DFT results

IrO5P (C2/c) by r²SCAN → vibrational entropy at 50 K 7.0 J/(mol K), vibrational entropy at 100 K 25.2 J/(mol K), vibrational entropy at 200 K 68.6 J/(mol K), vibrational entropy at 298 K 108.5 J/(mol K), vibrational entropy at 600 K 202.3 J/(mol K), vibrational entropy at 1000 K 284.2 J/(mol K)
AgMgPO4 (I-4) by r²SCAN → vibrational entropy at 50 K 19.6 J/(mol K), vibrational entropy at 100 K 51.1 J/(mol K), vibrational entropy at 200 K 105.0 J/(mol K), vibrational entropy at 298 K 148.4 J/(mol K), vibrational entropy at 600 K 245.7 J/(mol K), vibrational entropy at 1000 K 327.6 J/(mol K)
Nb2NiMg2O8 (C2/c) by r²SCAN+U → vibrational entropy at 50 K 8 J/(mol K), vibrational entropy at 100 K 42 J/(mol K), vibrational entropy at 200 K 133 J/(mol K), vibrational entropy at 298 K 218 J/(mol K), vibrational entropy at 600 K 410 J/(mol K), vibrational entropy at 1000 K 567 J/(mol K)
ordered AgIn0.5Al0.5Te2 (I-4) by r²SCAN+rVV10 → vibrational entropy at 50 K 38.8 J/(mol K), vibrational entropy at 100 K 82.4 J/(mol K), vibrational entropy at 200 K 141.2 J/(mol K), vibrational entropy at 298 K 178.4 J/(mol K), vibrational entropy at 600 K 246.8 J/(mol K), vibrational entropy at 1000 K 297.2 J/(mol K)